Zr7P4 (No. 12) | GGA-PBEsol | phonon energy below which half of the resistivity at 77 K lies 16 meV
PbCoOsO6 (No. 149) | r2SCAN+U | hole mass (in the ab plane) 9.2 m_e | hole mass (along c) 4.7 m_e
Ca2Pd3O8 (No. 12) | r²SCAN | elastic constant (C44) 55.8 GPa | elastic constant (C55) 50.5 GPa | elastic constant (C66) 28.1 GPa | elastic constant (C15) -3.9 GPa | elastic constant (C25) -6.3 GPa | elastic constant (C35) -11.1 GPa
KAs4O6I (No. 191), electron transport | r2SCAN with spin–orbit coupling | Seebeck coefficient at 900 K (doping 1e+18 per cm³) -684 μV/K | Seebeck coefficient at 900 K (doping 1e+19 per cm³) -486 μV/K | Seebeck coefficient at 900 K (doping 1e+20 per cm³) -292 μV/K | Seebeck coefficient at 900 K (doping 1e+21 per cm³) -123 μV/K
MnCrNbTe4 (No. 8) | r²SCAN | log moment slope with log volume 0.66 | hydrostatic bulk modulus 44.2 GPa
La2Sn5Ge (I4mm) | r²SCAN (remark: metallic, and in good metals electrons carry most of the heat) | bulk over shear modulus 1.97 | longitudinal sound speed 3.46 km/s | transverse sound speed 1.90 km/s | mean sound speed 2.12 km/s | Debye temperature 210 K | minimum lattice thermal conductivity 0.45 W/(m K)
CsHgUBr6 (No. 163) | r2SCAN+U | sizes of spin moments (with spin-orbit coupling, U) 1.17 μB
Hf5VAg4 (No. 65) | MACE-MPA-0 (machine-learned potential) | shear modulus (Hill average) 35.72 GPa | Young's modulus (Hill average) 96.55 GPa | highest zone-centre vibration of the computed cell 146.1 cm⁻¹ | Poisson's ratio (Hill average) 0.351 | longitudinal speed of sound in a polycrystal 3.627 km/s | transverse speed of sound in a polycrystal 1.736 km/s
Ga2AlSb3 (I-4m2), interstitial Ga, in the growth that favours it most | r2SCAN+rVV10 with HSE06 band edges | formation energy with Fermi level at valence band top (charge 0) 2.41 eV
R-3m NaHoS2(0001) on P-3m1 MgBr2(0001) | r2SCAN+rVV10 with HSE06 band edges (remark: 4f levels left out) | valence offset (film less substrate) 4.30 eV | conduction offset (film less substrate) 1.95 eV
BeHgS2 (Cm), -0.75% biaxial strain in the (001) plane | r²SCAN | lowest optical phonon at the zone centre (negative if imaginary) 20.01 cm⁻¹ | mean electronic relative permittivity 6.747 | long-wavelength refractive index (mean over directions) 2.598
KCuHfSe2S (No. 63), calculated at 300 K | r²SCAN | frequency below which heat is carried in 100 nm grains (50%) 52 cm-1 | frequency below which heat is carried in 100 nm grains (90%) 126 cm-1
BiCuO2 (No. 71) | r²SCAN | highest polar longitudinal frequency 692 cm-1
F-43m CdTe(100) on P4/mbm RbAlF4(100) | r2SCAN+rVV10 with HSE06 band edges | valence offset (film less substrate) 5.78 eV | conduction offset (film less substrate) -2.59 eV
YMg9Au3 (No. 12) | r²SCAN (remark: metallic, and in good metals electrons carry most of the heat) | bulk over shear modulus 2.14 | longitudinal sound speed 4.26 km/s | transverse sound speed 2.28 km/s | mean sound speed 2.55 km/s | Debye temperature 277 K | minimum lattice thermal conductivity 0.65 W/(m K)
HfZr2N(100) surface (No. 36), t_film = 8.0 Å | HSEsol | calculated band gap 0.00 eV
TlAgRuF6 (No. 5) | r²SCAN | field gradient Vzz (Tl) -2.63 ×10²¹ V/m² | field gradient's asymmetry (Tl) 0.58 | field gradient Vzz (Ag) -5.77 ×10²¹ V/m² | field gradient's asymmetry (Ag) 0.92 | field gradient Vzz (Ru) 24.0 ×10²¹ V/m² | field gradient's asymmetry (Ru) 0.14
CuSiF6·4H2O (P21/c) | r2SCAN+U+rVV10 | mean Bader charge (Cu) 1.37 e | mean Bader charge (H) 0.65 e | mean Bader charge (Si) 3.41 e | mean Bader charge (O) -1.21 e | mean Bader charge (F) -0.86 e
Pb5ZrTi4O15 (No. 35), antisite zirconium on the titanium sublattice (Zr_Ti), crystallographic site 4e at (0, 0.3, 0.45), synthesis conditions most favoring the defect | r2SCAN with HSE06 band edges (remark: further charges may be stable) | formation energy with Fermi level in mid gap 0.16 eV
RbTlSe2 (No. 140) | r2SCAN+rVV10 shifted to the HSE06 gap | calculated onset above band gap 0.11 eV | onset of direct absorption at 10 per μm 2.50 eV | direct absorption at 589 nm 2.0 per μm | efficiency of an ideal solar cell 0.5 μm thick by direct absorption 20.4 %
NaLiHfTe3 (No. 11) | r2SCAN+rVV10 | mean Bader charge (Na) 0.87 e | mean Bader charge (Li) 0.86 e | mean Bader charge (Hf) 1.86 e | mean Bader charge (Te) -1.20 e
Sr4HfO6 (No. 167) | r²SCAN | shear modulus 52 GPa | Young's modulus 132 GPa
MgHgTe2 (No. 115) | GGA-PBEsol | volume 34.0 Å³/atom
Ta3W6Ti2Nb (No. 71) | LDA | calculated band gap 0.00 eV